{"compound": "RbKSiS3", "space_group": "#12", "method": "hybrid DFT (HSE06)", "formation energy [eV/atom]": -1.23}
{"compound": "Li17Zr9N17", "space_group": "P3m1", "method": "r²SCANh", "formation energy [eV/atom]": -1.29}
{"compound": "RhZn2In", "space_group": "#139", "method": "DFT (r2SCAN)", "formation energy [eV/atom]": -0.29}
{"compound": "LuTaGe", "space_group": "#129", "method": "DFT (r2SCAN)", "formation energy [eV/atom]": -0.66}
{"compound": "AgPt2O6", "space_group": "#162", "method": "DFT (r2SCAN)", "formation energy [eV/atom]": -0.36}
{"compound": "ScRu2GeSi", "space_group": "I4mm", "method": "RPA@r²SCAN", "remark": "doubtful: it includes the strain energy of another functional's geometry", "formation energy [eV/atom]": -0.62}
{"compound": "Rb2KPaF8", "space_group": "#119", "method": "DFT (r2SCAN)", "formation energy [eV/atom]": -3.65}
{"compound": "Sr2GeP2", "space_group": "#14", "method": "r²SCAN+rVV10", "formation energy [eV/atom]": -1.03}
{"compound": "CsOs2O6", "space_group": "#227", "method": "r²SCAN+D4", "formation energy [eV/atom]": -1.38}
{"compound": "LiPu4F10", "space_group": "#2", "method": "DFT (r2SCAN)", "formation energy [eV/atom]": -3.68}
{"compound": "VCrSi4", "space_group": "C2/m", "method": "DFT (r2SCAN)", "formation energy [eV/atom]": -0.32}
{"compound": "Pd2CoNiSb8", "space_group": "#2", "method": "MACE-MPA-0 (machine-learned potential)", "formation energy [eV/atom]": -0.24}
{"compound": "LaNiN", "space_group": "P42/mmc", "method": "r²SCAN+rVV10", "formation energy [eV/atom]": -0.99}
{"compound": "Zn3(PO4)2·H2O", "space_group": "#14", "experimental value": "Zn3(PO4)2(H2O)1 (phase not stated): formation enthalpy = -3211.7 kJ/mol (298 K)", "method": "DFT (r2SCAN)", "formation energy [eV/atom]": -1.94}
{"compound": "V3GaAl", "space_group": "#12", "method": "DFT (r2SCAN)", "formation energy [eV/atom]": -0.26}
{"compound": "Rb2Cu2PuSe4", "space_group": "#12", "method": "r²SCAN+rVV10", "formation energy [eV/atom]": -1.19}
{"compound": "MgYCu4", "space_group": "#216", "method": "MS-B86bl", "formation energy [eV/atom]": -0.25}
{"compound": "La2AgIn3", "space_group": "#156", "method": "DFT (LDA)", "remark": "doubtful: it includes the strain energy of another functional's geometry", "formation energy [eV/atom]": -0.53}
{"compound": "GeMoO4", "space_group": "#109", "method": "r²SCAN+U", "formation energy [eV/atom]": -1.95}
{"compound": "Na2CeMnS4", "space_group": "#74", "method": "DFT (r2SCAN)", "formation energy [eV/atom]": -1.59}
{"compound": "Zr5In7Ga5Sn3", "space_group": "#22", "method": "DFT (LDA)", "formation energy [eV/atom]": -0.41}
{"compound": "Eu11Cd6Sb12", "space_group": "#12", "method": "r²SCAN+rVV10", "formation energy [eV/atom]": -0.98}
{"compound": "Rb2Ce2PaSe6", "space_group": "#12", "method": "r²SCAN+rVV10", "formation energy [eV/atom]": -1.90}
{"compound": "Bi2Sn2S5", "space_group": "#164", "method": "r²SCAN+rVV10", "formation energy [eV/atom]": -0.43}